We ran r²SCAN+rVV10 on KGdTeSe (No. 160) and found that its total magnetic moment per atom is 0.00 μ_B/atom.

We ran r²SCAN+U on Sr<sub>2</sub>Mn<sub>3</sub>O<sub>8</sub> (No. 12) and found that its total magnetic moment per atom is 0.00 μ_B/atom.

When Ta<sub>28</sub>HgTe<sub>4</sub>Se<sub>4</sub> (No. 111) is calculated with r²SCAN+rVV10, the total magnetic moment per atom is 0.00 μ_B/atom.

When CrO2 (Fm-3m) (on the lattice of WO2) is calculated with WC, the total magnetic moment per atom is 0.67 μ_B/atom. As measured, unstrained CrO2 (P42/mnm) has a saturation moment per atom of 0.67 μB (approximate).

We ran r2SCAN meta-GGA on titanium arsenide (TiAs) (No. 187) (under biaxial strain of -1% in the (0001) plane) and found that its total magnetic moment per atom is 0.45 μ_B/atom.

When GaV3O8 (Cm) is calculated with r²SCAN+U, the total magnetic moment per atom is 0.17 μ_B/atom.

We ran r2SCAN meta-GGA on Mg<sub>3</sub>Ta<sub>2</sub>N<sub>4</sub> (No. 164) (remark: the magnetic order is undecided) and found that its total magnetic moment per atom is 0.14 μ_B/atom.

When TaVCo (No. 38) is calculated with r2SCAN meta-GGA, the total magnetic moment per atom is 0.00 μ_B/atom.

We ran r²SCAN+U on Mn<sub>3</sub>O<sub>4</sub>F<sub>2</sub> (No. 14) and found that its total magnetic moment per atom is 1.22 μ_B/atom.

We ran r2SCAN meta-GGA on BeZnSn<sub>2</sub>As<sub>4</sub> (No. 82) and found that its total magnetic moment per atom is 0.00 μ_B/atom.

When Fe<sub>2</sub>Co<sub>2</sub>NiAl<sub>5</sub> (No. 123) is calculated with r2SCAN meta-GGA, the total magnetic moment per atom is 0.00 μ_B/atom.

We ran r²SCAN+U on Bi<sub>2</sub>CoO<sub>6</sub> (No. 136) and found that its total magnetic moment per atom is 0.00 μ_B/atom.

We ran r²SCAN+D3(BJ)-ATM on TiVMo2O6 (R3) (remark: doubtful) and found that its total magnetic moment per atom is 0.10 μ_B/atom.

We ran r2SCAN meta-GGA on RbAuPb<sub>2</sub> (No. 63) and found that its total magnetic moment per atom is 0.00 μ_B/atom.

When Fe3Co4Ga (P4/mmm) is calculated with HISS, the total magnetic moment per atom is 1.94 μ_B/atom.

When Sc<sub>2</sub>TiMnSi<sub>2</sub> (No. 115) is calculated with MS0 (remark: doubtful), the total magnetic moment per atom is 0.16 μ_B/atom.

We ran r2SCAN meta-GGA on Ag6ThF12 (R-3) and found that its total magnetic moment per atom is 0.11 μ_B/atom.

We ran r²SCAN+U on CoHfF6 (R-3) and found that its total magnetic moment per atom is 0.00 μ_B/atom.

When EuNi<sub>9</sub>Ge<sub>4</sub> (No. 140) is calculated with r2SCAN meta-GGA, the total magnetic moment per atom is 0.00 μ_B/atom.

We ran r2SCAN meta-GGA on NiCu<sub>7</sub> (No. 225) and found that its total magnetic moment per atom is 0.00 μ_B/atom.

When KPb2IrO6 (Pnnm) is calculated with r2SCAN meta-GGA, the total magnetic moment per atom is 0.00 μ_B/atom.

When Rb<sub>2</sub>Bi<sub>2</sub>NpS<sub>6</sub> (No. 12) is calculated with r²SCAN+rVV10, the total magnetic moment per atom is 0.00 μ_B/atom.

When Fe<sub>2</sub>Pd<sub>3</sub>Ni<sub>3</sub> (No. 47) (under biaxial strain of -3% in the (001) plane) is calculated with PBEsol+SOC, the total magnetic moment per atom is 1.13 μ_B/atom.

When Zr<sub>4</sub>CoPdP<sub>2</sub> (No. 6) is calculated with r2SCAN meta-GGA, the total magnetic moment per atom is 0.00 μ_B/atom.

When zinc-blende indium antimonide is calculated with r2SCAN meta-GGA, the total magnetic moment per atom is 0.00 μ_B/atom.

We ran r²SCAN+rVV10 on Cs2BaPbCl6 (P21/c) and found that its total magnetic moment per atom is 0.00 μ_B/atom.

When VFeP (Pnma) is calculated with r2SCAN meta-GGA, the total magnetic moment per atom is 0.00 μ_B/atom.

When CuN3 (I41/amd) is calculated with HSE06+D3, the total magnetic moment per atom is 0.00 μ_B/atom.

We ran r²SCAN+rVV10 on BaSnNbN<sub>3</sub> (No. 14) and found that its total magnetic moment per atom is 0.00 μ_B/atom.

When Pb<sub>9</sub>(ClO<sub>4</sub>)<sub>2</sub>F<sub>16</sub> (No. 148) is calculated with r²SCAN+rVV10, the total magnetic moment per atom is 0.00 μ_B/atom.

When Sn4Sb2Te (R-3m) is calculated with optB86b-vdW, the total magnetic moment per atom is 0.00 μ_B/atom.

When Mn<sub>2</sub>Rh<sub>3</sub>Ge (No. 164) is calculated with r2SCAN meta-GGA, the total magnetic moment per atom is 1.52 μ_B/atom.